* PtIr₅ in Cmmm, orthorhombic: DFT-r2SCAN conventional cell volume (12 atoms) 172.6 Å³, volume per atom 14.38 Å³
* Cu₂MgSr₈ in C2/m, monoclinic: DFT-r2SCAN conventional cell volume (22 atoms) 909.3 Å³
* Li₃Hg in I4/mmm, tetragonal: DFT-PBE cell volume V 139.3 Å³, number of atoms in the cell 8
* V₂Mg₃O₈ in Cmce, orthorhombic: DFT-PBEsol cell volume 572.4 Å³, number of atoms in the cell 52
* Y₂InSc₅N₈ in Pm, monoclinic: PET-OMat-S (machine-learned potential) unit cell volume 200.3 Å³, number of formula units Z 1, volume per atom 12.52 Å³
* ZrCuSiAs-type LaMnAsO in P4/nmm: DFT-r2SCAN volume of the conventional unit cell (8 atoms) 153.9 Å³, volume per atom 19.24 Å³
* ScK₂CsP₂O₈ in P3̄m1, trigonal: r²SCAN+D3(BJ)-ATM unit cell volume (Z = 1) 204.1 Å³
* Ta₄SiC₃ in Pm3̄m, cubic: PET-OMat-S (machine-learned potential) unit-cell volume 101.4 Å³, number of formula units Z 1, volume per atom 12.67 Å³
* V₃HfO₉ in Cc, monoclinic: r²SCAN+U unit cell volume (Z = 4) 874.1 Å³, volume per atom 16.81 Å³
* CaAs₂P in C2/m, monoclinic: DFT-r2SCAN cell volume 358.2 Å³, number of formula units Z 4, volume per atom 22.39 Å³
* Mg₃H₄O in R3̄m, rhombohedral: r²SCAN+rVV10 volume of the unit cell (hexagonal axes, Z = 3) 258.5 Å³
* Ir₂NbZr₂ in Immm, orthorhombic: DFT-PBEsol cell volume (Z = 2) 187.5 Å³
* Ru₉MoTi₂ in P3̄m1, trigonal: DFT-r2SCAN unit cell volume (12 atoms) 168.0 Å³
* ZnBi₂B₂O₇ in Pba2, orthorhombic: HSE06+D3 unit-cell volume (Z = 4) 571.2 Å³, volume per atom 11.90 Å³
* Ba4Y2ScAlSe10 in Cm: DFT-PBEsol unit cell volume (36 atoms) 1019 Å³
* rhombohedral CsGeBr₃: DFT-r2SCAN unit cell volume (hexagonal axes) 550.8 Å³, number of formula units Z 3
* GaIr₂Ti₈ in C2/m, monoclinic: DFT-r2SCAN conventional cell volume (Z = 2) 348.2 Å³
* KFe2As2 in I4/mmm: MACE-MPA-0 (machine-learned potential) unit-cell volume (Z = 2) 199.6 Å³, volume per atom 19.96 Å³
* Rh in Fm-3m: AM05 unit cell volume (4 atoms) 54.01 Å³
* Ag₂BaF₁₂ in P4̄m2, tetragonal: HSE06+D3 conventional cell volume (Z = 1) 259.7 Å³
* LaAcO3 in P3m1: r²SCAN+rVV10 unit cell volume (Z = 1) 85.90 Å³
* TlNaO₂ in R3m, rhombohedral: SOGGA cell volume V (hexagonal axes, 12 atoms) 165.2 Å³
* TiWCoAl6 in P2: DFT-r2SCAN unit-cell volume (Z = 1) 132.8 Å³
* ZrCuAu₂Te₄ in Fmm2, orthorhombic: r²SCAN+rVV10 cell volume V 957.2 Å³, number of formula units Z 4
* ordered In₀.₅Al₀.₅As₀.₇₅P₀.₂₅ in Amm2, orthorhombic: DFT-r2SCAN volume of the unit cell 397.3 Å³, number of atoms in the cell 16, volume per atom 24.83 Å³
* NiCrY₂Ge₄ in Amm2, orthorhombic: SevenNet-0 (machine-learned potential) (remark: not the ground state) cell volume (16 atoms) 299.0 Å³
* CdGeP₂ chalcopyrite: DFT-PBE unit-cell volume (Z = 4) 369.7 Å³
* TiMg in Cmme, orthorhombic: DFT-r2SCAN unit cell volume 155.5 Å³, number of atoms in the cell 8
* Pd₃AuW₂ in Pmm2, orthorhombic: DFT-HSE06 volume of the conventional unit cell (6 atoms) 90.57 Å³, volume per atom 15.10 Å³
* Ga₂Ag₄Ca in P4₂/mnm, tetragonal: DFT-r2SCAN unit cell volume 271.0 Å³, number of formula units Z 2
* BiTcPaLi in F4̄3m, cubic: DFT-HSE06 unit-cell volume 304.6 Å³, number of formula units Z 4
* AlCuPt₂ in P4/mmm, tetragonal: DFT-PBEsol volume of the unit cell 54.44 Å³, number of atoms in the cell 4, volume per atom 13.61 Å³